First-principles data

CoAs [Pnma] was studied in r²SCAN, where its cobalt electric field gradient (Vzz) equals -0.21 ×10²¹ V/m², its EFG asymmetry parameter η at the Co site equals 0.47, its absolute value of eQV_zz/h at the cobalt nucleus equals 2.17 MHz, its highest NQR transition frequency for Co equals 0.455 MHz, its arsenic electric field gradient (Vzz) equals 10.4 ×10²¹ V/m² and its EFG asymmetry parameter η at the As site equals 0.73. Within r²SCAN+rVV10, orthorhombic MgScInSe3 [Cmcm, orthorhombic] is found to have an energy above the convex hull of 120 meV atom⁻¹, an E_coh per atom of 4.10 eV per atom and a density of 4.66 g cm⁻³.